DFT results

With r2SCAN+rVV10, we obtain for amorphous As28Ge23Se32S17 (remark: a learned potential made the glass) a vibrational entropy (300 K) of 4.46 k_B per atom and a zero-point vibrational energy of 31.7 meV atom⁻¹.